Formula & Space group & Functional & Remark & Elastic modulus C$_{11}$ [GPa] & Elastic modulus C$_{12}$ [GPa] & Elastic modulus C$_{13}$ [GPa] & Elastic modulus C$_{33}$ [GPa] & Elastic modulus C$_{44}$ [GPa] \\
\hline
Cu$_{2}$NbAs$_{2}$ & P$\bar{3}$m1, trigonal & MACE-MPA-0 (machine-learned potential) & - & 135.4 & 80.58 & 91.48 & 159.0 & -4.10 \\
TiGe3 & I4/mmm & LDA & doubtful: the cell is unstable against strain in DFT & 125.3 & 148.1 & 66.61 & 136.1 & -23.45 \\
HgZn5 & P-62m & PET-OMat-S (machine-learned potential) & - & 52.49 & 53.48 & 49.31 & 113.0 & 0.72 \\
In7Bi2 & P-31m & PET-MAD-S 1.6 (machine-learned potential) & - & 47.55 & 41.03 & 36.64 & 50.72 & 0.70 \\